DFT results

At the BEEF-vdW level, SnTa<sub>2</sub>S<sub>4</sub>Se<sub>2</sub> (#12) shows an electronic DOS in a window of about ±0.2 eV centered on the Fermi energy of 0.198 states/eV per atom. At the r²SCAN level, HfFe<sub>2</sub>Al (#225) (+2% uniaxial strain along [110], other dimensions held) shows an electronic DOS in a window of about ±0.2 eV centered on the Fermi energy of 1.175 states/eV per atom, a mean magnitude of the group velocity on the Fermi surface of 2.523 10⁵ m/s, a spin polarization near the Fermi level of -57.06 %, a largest local magnetic moment (spin contribution) of 2.088 μ_B, a strain energy of 20.74 meV/atom and a uniaxial stress (+ tensile, − compressive) of -5.288 GPa. According to DFT-LDA, the (311) surface of L12 MnPt3 (Pm-3m) (7.0 Å film) has an electronic DOS in a window of about ±0.2 eV centered on the Fermi energy of 1.063 states/eV per atom, a spin polarization near the Fermi level of 15.14 % and a largest local magnetic moment (spin contribution) of 4.046 μ_B. According to HSE, the Ag (3 1 1) surface (#225) (7.3 Å film) has an electronic DOS in a window of about ±0.2 eV centered on the Fermi energy of 0.222 states/eV per atom. According to WC, Nb<sub>2</sub>Ge (#189) has an electronic DOS in a window of about ±0.2 eV centered on the Fermi energy of 0.960 states/eV per atom. At the GGA-PBEsol level, the LaRhPdSi<sub>2</sub> (1 0 0) surface (#119) (6.2 Å film) shows an electronic DOS in a window of about ±0.2 eV centered on the Fermi energy of 0.714 states/eV per atom. According to MGGAC, Cs<sub>2</sub>NaNbOBr<sub>5</sub> (#107) (remark: doubtful: the average over energy may be far from the value at the Fermi level itself, and can even change the other way) has an electronic DOS in a window of about ±0.2 eV centered on the Fermi energy of 0.511 states/eV per atom. At the optB86b-vdW level, YNiCdSi<sub>2</sub> (#119) shows an electronic DOS in a window of about ±0.2 eV centered on the Fermi energy of 0.241 states/eV per atom. At the GGA-PBEsol level, Ti<sub>2</sub>CrCoPt<sub>2</sub>Al<sub>2</sub> (#47) (-0.75% uniaxial strain along [100]) shows an electronic DOS in a window of about ±0.2 eV centered on the Fermi energy of 0.442 states/eV per atom, a spin polarization near the Fermi level of 17.72 %, a largest local magnetic moment (spin contribution) of 0.772 μ_B, a strain energy of 0.508 meV/atom and a uniaxial stress (+ tensile, − compressive) of -1.582 GPa. According to r²SCAN, CoCu<sub>4</sub>Al<sub>2</sub> (#107) has an electronic DOS in a window of about ±0.2 eV centered on the Fermi energy of 0.396 states/eV per atom, a spin polarization near the Fermi level of -17.74 % and a largest local magnetic moment (spin contribution) of 1.829 μ_B. At the GGA-PBEsol level, InAlB<sub>2</sub>P<sub>4</sub> (#156) shows an electronic DOS in a window of about ±0.2 eV centered on the Fermi energy of 0.144 states/eV per atom. According to HSE12s+SOC, the (110) surface of Hf2VC3 (I4/mmm) (4.5 Å film) has an electronic DOS in a window of about ±0.2 eV centered on the Fermi energy of 0.253 states/eV per atom. According to r²SCAN, ordered Sr<sub>0.5</sub>Ca<sub>0.5</sub>Br (#166) (+3% uniaxial strain along [1-100]) has an electronic DOS in a window of about ±0.2 eV centered on the Fermi energy of 0.574 states/eV per atom, a mean magnitude of the group velocity on the Fermi surface of 3.135 10⁵ m/s, a strain energy of 1.708 meV/atom and a uniaxial stress (+ tensile, − compressive) of 0.438 GPa. According to rSCAN, Re<sub>3</sub>Se<sub>2</sub>Te<sub>4</sub> (#187) (on the lattice of W3Se2Te4) has an electronic DOS in a window of about ±0.2 eV centered on the Fermi energy of 0.966 states/eV per atom. According to GGA-PBEsol, Ti<sub>2</sub>Sn (#194) (+2.4% biaxial strain in the (10-10) plane) has an electronic DOS in a window of about ±0.2 eV centered on the Fermi energy of 0.697 states/eV per atom, a strain energy of 14.13 meV/atom and an average in-plane normal stress (+ tensile, − compressive) of 5.046 GPa. According to GGA-PBEsol, TaAsSe (#129) (on the lattice of UAsSe) has an electronic DOS in a window of about ±0.2 eV centered on the Fermi energy of 0.743 states/eV per atom. At the DFT-LDA level, NbPd (P4/mmm) shows an electronic DOS in a window of about ±0.2 eV centered on the Fermi energy of 0.739 states/eV per atom, a mean magnitude of the group velocity on the Fermi surface of 5.520 10⁵ m/s, a polycrystalline shear modulus in the Voigt-Reuss-Hill approximation of 88.19 GPa, a Hill Young's modulus E<sub>H</sub> of 234.7 GPa, a C11 of 411.2 GPa and a C12 of 108.9 GPa. At the vdW-DF-cx level, Pd2Cu2InSn (I4mm) (-0.8% biaxial strain in the (110) plane) shows an electronic DOS in a window of about ±0.2 eV centered on the Fermi energy of 0.414 states/eV per atom. According to DFT-LDA, the MgAg<sub>8</sub>In<sub>2</sub> (1 0 0) surface (#12) (7.2 Å film) (remark: doubtful) has an electronic DOS in a window of about ±0.2 eV centered on the Fermi energy of 0.316 states/eV per atom. According to WC, Sc<sub>6</sub>Ga<sub>2</sub>O (#225) (on the lattice of Sc6Al2O) has an electronic DOS in a window of about ±0.2 eV centered on the Fermi energy of 1.044 states/eV per atom. According to HSE12s, VSiP (#129) has an electronic DOS in a window of about ±0.2 eV centered on the Fermi energy of 0.103 states/eV per atom. According to GGA-PBEsol, HfZr<sub>3</sub>Ni<sub>2</sub>Ge<sub>2</sub>Si<sub>2</sub> (#8) (-4.5% biaxial strain in the (010) plane) (remark: doubtful: the average over energy may be far from the value at the Fermi level itself, and can even change the other way) has an electronic DOS in a window of about ±0.2 eV centered on the Fermi energy of 0.456 states/eV per atom. According to MS2, MgPd5 (Cmmm) (at 3 GPa) has an electronic DOS in a window of about ±0.2 eV centered on the Fermi energy of 0.946 states/eV per atom. At the rVV10 level, an isolated sheet of HfTiSSe<sub>3</sub> (#12) (2 layers) shows an electronic DOS in a window of about ±0.2 eV centered on the Fermi energy of 0.140 states/eV per atom. According to TM, TaW<sub>2</sub>S<sub>2</sub>Se<sub>4</sub> (#156) (at 4 GPa) has an electronic DOS in a window of about ±0.2 eV centered on the Fermi energy of 0.297 states/eV per atom. According to HSE, Zr2Ru3In (P4/mmm) (on the lattice of Ta2Ru3In) has an electronic DOS in a window of about ±0.2 eV centered on the Fermi energy of 0.289 states/eV per atom. According to DFT-LDA, Ti<sub>4</sub>InSnC<sub>2</sub> (#187) (on the lattice of Ti4InAlC2) has an electronic DOS in a window of about ±0.2 eV centered on the Fermi energy of 0.383 states/eV per atom. According to BEEF-vdW, MoNi4 (I4/m) has an electronic DOS in a window of about ±0.2 eV centered on the Fermi energy of 1.087 states/eV per atom. According to optB88-vdW, IrB<sub>2</sub> (#59) (at 5 GPa) has an electronic DOS in a window of about ±0.2 eV centered on the Fermi energy of 0.270 states/eV per atom. According to GGA-PBEsol, Sr<sub>2</sub>NbO<sub>4</sub> (#139) has an electronic DOS in a window of about ±0.2 eV centered on the Fermi energy of 0.399 states/eV per atom, a polycrystalline shear modulus in the Voigt-Reuss-Hill approximation of 66.79 GPa, a Hill Young's modulus E<sub>H</sub> of 173.1 GPa, a C11 of 287.6 GPa, a C12 of 54.46 GPa and a C13 of 85.39 GPa. According to HLE17, Ag2Au (I4/mmm) (+3% biaxial strain in the (001) plane, other dimensions held) has an electronic DOS in a window of about ±0.2 eV centered on the Fermi energy of 0.237 states/eV per atom and a mean magnitude of the group velocity on the Fermi surface of 12.75 10⁵ m/s. At the HSE12s level, ScGe<sub>2</sub>GaSe<sub>5</sub> (#156) shows an electronic DOS in a window of about ±0.2 eV centered on the Fermi energy of 0.290 states/eV per atom.